{"formula": "Ti5Al2CN2", "sg": "R3m, No. 160", "xc": "r2SCAN meta-GGA", "volume of the unit cell (hexagonal axes) [Å³]": 377.4, "number of atoms in the cell": 30}
{"formula": "cubic perovskite CaCrO3", "xc": "r2SCAN meta-GGA", "remark": "not the ground state", "unit cell volume (5 atoms) [Å³]": 52.78}
{"formula": "YAlTe", "sg": "P-3m1", "xc": "r2SCAN meta-GGA", "conventional cell volume [Å³]": 182.8, "number of formula units Z": 2}
{"formula": "NiO", "sg": "Cmcm", "xc": "rigid-ion Morse (force field)", "volume of the conventional unit cell (8 atoms) [Å³]": 73.69}
{"formula": "cesium cadmium triiodide (CsCdI3)", "sg": "Fmmm, No. 69", "xc": "HSE06 hybrid DFT", "unit-cell volume (40 atoms) [Å³]": 3758, "volume per atom [Å³]": 93.95}
{"formula": "Cr2TiTa2C5", "sg": "R3m, No. 160", "xc": "SevenNet-l3i5 (machine-learned potential)", "unit cell volume (hexagonal axes) [Å³]": 298.0, "number of formula units Z": 3}
{"formula": "Hf4Nb2C3N3", "sg": "Pm", "xc": "DFT (PBEsol)", "cell volume [Å³]": 137.1, "number of atoms in the cell": 12, "volume per atom [Å³]": 11.42}
{"formula": "Y2Ni2Al", "sg": "Immm, No. 71", "xc": "DFT (PBEsol)", "conventional cell volume [Å³]": 181.6, "number of atoms in the cell": 10}